{"formula": "Pb4SnS5", "sg": "I4/mmm", "xc": "r2SCAN+rVV10", "G-modulus [GPa]": 32, "E [GPa]": 82}
{"formula": "Sc2ZnC", "sg": "P63/mmc", "xc": "DFT (r2SCAN)", "magnetic moment [μB per atom]": 0.00}
{"formula": "CeAm3As4", "sg": "Cmmm", "xc": "hybrid DFT (HSE06)", "calculated band gap E_g [eV]": 0.00}
{"formula": "lead chloride hydroxide", "sg": "C2/m", "xc": "r2SCAN+rVV10", "stiffness matrix element C11 [GPa]": 76.5, "stiffness matrix element C12 [GPa]": 33.8, "stiffness matrix element C13 [GPa]": 25.0, "stiffness matrix element C22 [GPa]": 63.6, "stiffness matrix element C23 [GPa]": 26.8, "stiffness matrix element C33 [GPa]": 46.9}